First-principles data

DFT (r2SCAN) gives AuPt on Al2O3 (remark: a learned potential made the glass) a separated-electrode WF of 5.29 eV and an unrelaxed interfacial separation energy per unit area of 0.828 J/m².

r2SCAN + SOC gives C15 TaCo2 (Fd-3m) a spin magnetization of 0.95 T.

DFT (r2SCAN) gives Cs2Mn3S4 (Ibam) an asymptotic Curie temperature of -1620 K.

DFT (r2SCAN) predicts that Ti2Rh2Cu2InAl (P-4m2, no. 115) (remark: metallic, and in good metals electrons carry most of the heat) has a Pugh's ductility index (B/G) of 3.42, a P-wave velocity V_P of 5.37 km/s, a transverse acoustic velocity of 2.46 km/s, a v_m of 2.78 km/s, a θ_Debye of 338 K and a minimum lattice thermal conductivity κ_min of 0.96 W/(m K).

DFT (r2SCAN) predicts that Zr6NbN8 (Fm-3m) has an ω_log (r2SCAN) of 29.0 meV, a clean-limit London penetration depth (r2SCAN) of 55 nm, an intrinsic coherence length ξ_0 from r²SCAN of 35 nm, a relative width of the superconducting gap distribution on the Fermi surface (r2SCAN functional) of 24 % and a λ⟨ω²⟩ (r2SCAN) of 1220 meV².

DFT (r2SCAN) gives Pd6Ga2Sb (P-62m) a V/N of 15.8 Å3/atom.

DFT (r2SCAN) gives Sr2ThH8 (Immm, no. 71) an rms displacement of Sr along the a axis at 298 K of 0.082 Å, a b-axis RMS displacement of Sr at 298 K of 0.097 Å, a root mean square atomic displacement (Sr, ∥ c, 298 K) of 0.092 Å, an rms displacement of Th along the a axis at 298 K of 0.072 Å, a b-axis RMS displacement of Th at 298 K of 0.069 Å and a root mean square atomic displacement (Th, ∥ c, 298 K) of 0.068 Å.

DFT (r2SCAN) gives Na2CuHgF8 (P-1) an energy above the hull (EAH) of 36 meV atom⁻¹, a cohesive energy E_c of 3.12 eV per atom, a crystal density of 4.82 g cm⁻³ and a formation energy per atom including spin-orbit coupling of -1.998 eV per atom.

r2SCAN+U gives CoMnTeO6 (P4_2nm, no. 102) a C11 of 264 GPa, a C12 of 174 GPa, a C13 of 142 GPa, a C33 of 401 GPa, a C44 of 106 GPa and a C66 of 190 GPa.

HSE06 + SOC predicts that In0.375Al0.625Sb/In0.75Ga0.25Sb on InAs0.25Sb0.75(001) has a conduction band offset ΔE_c (positive if lower in In0.375Al0.625Sb) of -0.732 eV, a valence band offset ΔE_v (positive if lower in In0.75Ga0.25Sb) of -0.203 eV, a calculated bandgap of In0.375Al0.625Sb of 1.019 eV and a calculated bandgap of In0.75Ga0.25Sb of 0.084 eV.

SevenNet-l3i5 (machine-learned potential) gives Pb5S3Se2 (R-3m, no. 166) (-4.5% uniaxial strain along [0001]) (remark: without LO-TO splitting) a highest optical phonon frequency at Γ of 221 1/cm.

hybrid DFT (HSE06) predicts that CsTe4 (P2_1/c, no. 14) has a calculated band gap of 1.07 eV.

r2SCAN with HSE06 band edges gives the Ru interstitial in diamond (carbon) a number of unpaired electrons per defect of charge 0 of 0.00.

r2SCAN+rVV10 predicts that SnIrS4 (C2/m, no. 12) has a V/N of 24.6 Å3/atom.

DFT (r2SCAN) predicts that Ag6ZnGa2 (C2/m, no. 12) has an imaginary part of the interband dielectric function at 3 eV of 7.6 and an imaginary part of the interband dielectric function at 5 eV of 3.6.

r2SCAN+rVV10 shifted to the HSE06 gap gives MgSeO3·6H2O (R3, no. 146) a direct absorption onset at α = 1 μm⁻¹ of 6.74 eV, a calculated optical absorption onset relative to E_g of 0.07 eV, a direct absorption onset at α = 10 μm⁻¹ of 6.74 eV, a linear absorption coefficient (direct transitions, 589 nm) of 0.00 per μm and a η_max of an ideal 0.5 μm thick solar cell (direct transitions only) of 0.0 %.